* RhIrZn6 (space group Pmm2, orthorhombic): r²SCAN mean Bader effective charge Q_B of Rh -0.76 e, mean Bader effective charge Q_B of Ir -1.12 e, mean Bader effective charge Q_B of Zn 0.31 e
* Sr3Al2Sb4 (space group C2/m, monoclinic): r²SCAN+rVV10 ΔE_f -0.8 eV atom⁻¹
* V2Fe3Ge2 (space group R3m, rhombohedral): r²SCAN m_e* in the ab plane 0.65 m_e, conduction-band effective mass along c 0.53 m_e
* YRuB2 (space group Pnma, orthorhombic): r²SCAN position of the reflectivity dip 460 nm, reflectance at the dip 41 %
* TiNbAl2Ge2 (space group Amm2, orthorhombic), spin-orbit: if heavy: r²SCAN phonon-limited resistivity along the most conductive direction at 300 K 19.29 uOhm cm, ratio of the resistivity along the least conductive direction to that along the most conductive 2.77, phonon contribution to the resistivity at 77 K from Ziman's formula with the r2SCAN functional and any spin-orbit coupling (SOC) correction 3.71 uOhm cm, r2SCAN phonon-limited temperature coefficient of resistivity α at 300 K with any correction for spin-orbit coupling 0.383 % per K, Drude relaxation time at 300 K (r2SCAN, with any spin-orbit correction) 14.6 fs, plasma frequency (r2SCAN, with any SOC correction) 3.34 eV
* V11Co (space group Immm, orthorhombic): r²SCAN (remark: metallic, and in good metals electrons carry most of the heat) bulk-to-shear modulus ratio 4.07, P-wave velocity V_P 6.14 km s⁻¹, transverse acoustic velocity 2.64 km s⁻¹, average sound velocity 2.98 km s⁻¹, Debye temperature θ_D 379 K, minimum lattice thermal conductivity 1.2 W/m-K
* Cu(111) on bismite-type Bi2O3(010): r²SCAN+rVV10 interfacial separation 1.96 Å
* Ru3Pt (space group P-6m2, hexagonal): r²SCAN B_0 314 GPa
* Co2PdP (space group Cmcm): r²SCAN ΔE_f -0.3 eV atom⁻¹
* HfRhZn2 (space group Pmmn, orthorhombic): r²SCAN (remark: metallic, and in good metals electrons carry most of the heat) bulk-to-shear modulus ratio 2.61, P-wave velocity V_P 4.48 km s⁻¹, transverse acoustic velocity 2.26 km s⁻¹, average sound velocity 2.53 km s⁻¹, Debye temperature θ_D 303 K, minimum lattice thermal conductivity 0.81 W/m-K
* BaSc2O(BO3)2 (space group R32): HSE calculated lowest direct bandgap 5.71 eV, calculated band gap in the presence of spin-orbit coupling 5.71 eV
* La3InO6 (space group Cmc2_1, orthorhombic), Mg_La defect, Wyckoff site 8b, x = 0.2, y = 0.39, z = 0.04: r²SCAN with HSE06 band edges (remark: further charges may be stable) full width at half maximum of the emission band at 300 K for electron capture at charge 0 0.76 eV
* Li2SnS3 (space group C2/c, monoclinic), recoil-free γ-ray resonance absorption by tin-119: r²SCAN mean isomer shift δ with respect to CaSnO3 or SnO2 1.04 mm/s
* Sr2TaVO6 (space group I4/m, tetragonal): r²SCAN+U ΔE_f -3.2 eV atom⁻¹
* Cu2Mn2O7 (space group C2/c): HSE maximum absolute local magnetic moment on Mn (atomic-sphere integration) 1.48 μB, maximum absolute local magnetic moment on Cu (atomic-sphere integration) 0.73 μB
* (311) LiAlSi surface (space group F-43m, cubic), outermost layer half a plane of Si, subsurface Li, from the bulk band edges: HSE surface electron affinity χ 3.5 eV